SrV2O5 [Pmmn, orthorhombic] was studied in DFT-r2SCAN, where its unit-cell volume (Z = 2) equals 212.6 Å³.
BaCoZn3 [Pm-3m, cubic] was studied in DFT-r2SCAN, where its unit-cell volume equals 105.3 Å³, its number of formula units Z equals 1 and its volume per atom equals 21.06 Å³.
Na5Ge2 [R-3m, rhombohedral] was studied in DFT (LDA), where its unit-cell volume (hexagonal axes, 21 atoms) equals 464.8 Å³.
MgPbO2 [P4mm] was studied in rev-vdW-DF2, where its unit-cell volume (12 atoms) equals 215.6 Å³ and its volume per atom equals 17.97 Å³.
InGaO3 [Pna21, orthorhombic] was studied in SevenNet-0 (machine-learned potential), where its unit-cell volume (20 atoms) equals 222.0 Å³.
full-Heusler Co2FeAl was studied in DFT-PBE, where its unit-cell volume equals 185.0 Å³, its number of atoms in the cell equals 16 and its volume per atom equals 11.56 Å³.
ScBr2Cl [P1, triclinic] was studied in HSE06+D3(BJ), where its unit-cell volume equals 222.7 Å³, its number of atoms in the cell equals 8 and its volume per atom equals 27.84 Å³.
PdCr2O6 [Cmmm] was studied in r2SCAN+U, where its unit-cell volume (Z = 4) equals 356.0 Å³ and its volume per atom equals 9.890 Å³.
Within TM, La3Sb2Se [P-3m1, trigonal] is found to have a unit-cell volume (Z = 1) of 191.7 Å³ and a volume per atom of 31.96 Å³.
barium zinc oxide [P3121, trigonal] was studied in DFT-r2SCAN, where its unit-cell volume equals 201.5 Å³ and its number of atoms in the cell equals 12.
Within optB86b-vdW, trisodium arsenide [P63/mmc, hexagonal] is found to have a unit-cell volume (8 atoms) of 198.5 Å³.
Within DFT-r2SCAN, CdHgMn2Te4 [P3m1] (remark: not the ground state) is found to have a unit-cell volume of 270.4 Å³ and a number of formula units Z of 1.
ordered Cs0.5K1.5AgSb [Pm, monoclinic] was studied in DFT-HSE06, where its unit-cell volume equals 297.2 Å³ and its number of atoms in the cell equals 8.
V9Ru3Au4 [P4mm, tetragonal] was studied in DFT-r2SCAN, where its unit-cell volume (Z = 1) equals 231.0 Å³.
YTiO [P4/nmm, tetragonal] was studied in DFT-PBEsol, where its unit-cell volume equals 89.70 Å³ and its number of atoms in the cell equals 6.
Within rev-vdW-DF2, fluorite-type Al2Cu [Fm-3m] is found to have a unit-cell volume of 193.6 Å³ and a number of formula units Z of 4.